Task: estimate the r²SCAN result for orthorhombic As₂MnS₅Tl₂ (Cmce, no. 64).
Answer: ratio of bulk modulus to shear modulus 1.64, P-wave velocity VP 2.65 km/s, shear-wave speed cs 1.53 km/s, average elastic wave velocity vm 1.70 km/s, TD 173 K and amorphous limit of the lattice thermal conductivity 0.37 W m-1 K-1

Task: estimate the HSE06 result for monoclinic CaCs₁₂Hg₁₁Sb₁₂Se₃₆ (Cm, no. 8).
Answer: calculated energy band gap 1.87 eV

Task: estimate the r²SCAN result for hexagonal WC (P-6m2).
Answer: unscreened plasma frequency 3.1 eV, RMS Fermi speed 0.54 ×10⁶ m/s, logarithmic average phonon frequency ω_log 43 meV, Allen–Dynes root-mean-square phonon frequency ω2 59 meV, λ⟨ω²⟩ 540 meV² and phonon energy at 50% of the integrated e-ph coupling strength λ 67 meV

Q: What does r2SCAN+rVV10 give for orthorhombic CrCs₂NiS₄ (Fddd, no. 70)?
A: The n-type DOS effective mass is 3.0 m₀, the conduction-band effective DOS at 300 K is 1.3e+20 per cm³, the energy distance to the next-lowest conduction band with the same spin orientation is 0.00 eV, the separation between the spin-up and spin-down conduction band minima is 0.31 eV, the effective mass (holes) is 2.4 m₀ and the hole density-of-states effective mass is 4.5 m₀.